Computed values

Q: What does HISS+SOC give for a (100)-oriented surface of BaCdBiF (#129) (9.3 Å thick film)?
A: The surface ionization potential is 2.99 eV.

Q: What does r2SCAN+U give for a (110)-oriented surface of Ba₄Y₂Fe₂O₁₁ (#26) (outermost layer O, subsurface 2 O, from the bulk band edges)?
A: The surface ionization potential is 4.64 eV.

Task: estimate the HSE06 hybrid DFT result for a (101)-oriented surface of stannous telluride (SnTe) (#62) (outermost layer Sn, subsurface Sn, from the bulk band edges).
Answer: surface ionization potential 4.44 eV

Task: estimate the HSE06 hybrid DFT result for a (100)-oriented surface of CaLu₂O₄ (#62) (outermost layer Ca, subsurface O, from the bulk band edges).
Answer: surface ionization potential 5.26 eV

Q: What does r2SCAN meta-GGA give for a (001)-oriented surface of Cs₂Cr₃Te₄ (#15)?
A: The surface ionization potential is 3.03 eV.

Task: estimate the HSE12s result for a two-dimensional crystal of ordered MoS₁.₅Te₀.₅ (#12) (3-layer slab) (remark: doubtful).
Answer: surface ionization potential 4.80 eV

Task: estimate the r2SCAN+rVV10 result for a (112̄0)-oriented surface of Rb₄CdBr₆ (#167) (outermost layer 2 Rb, subsurface 2 Br, from the bulk band edges).
Answer: surface ionization potential 5.88 eV

Q: What does HSE06 hybrid DFT give for a (011̄)-oriented surface of Y₂V₂O₇ (#2) (outermost layer O, subsurface 2 V, from the bulk band edges)?
A: The surface ionization potential is 5.90 eV.